formula  space group  system  functional  surface electron affinity [eV]
wolframite-type MgWO4  P2/c  (110) surface, ending in 2 O over MgW, from the bulk band edges  r2SCAN  3.88
Fe2(SeO3)3  P63/m  (10-11) face, top layer O, then Se, from the bulk band edges  HSE06  4.08
alpha-BaB2O4  -  (10-110) face, top layer O, then BO, from the bulk band edges  r2SCAN  1.32
NiSc7Br12  R-3  (31-42) face, top layer Sc, then NiSc5Br12, from the bulk band edges  r2SCAN+rVV10  3.43